Calculated properties

amorphous W₅₀Si₁₁N₃₉ (at.%) by DFT (r2SCAN) (remark: a learned potential made the glass; not converged) → thermopower at room temperature 0.8 uV/K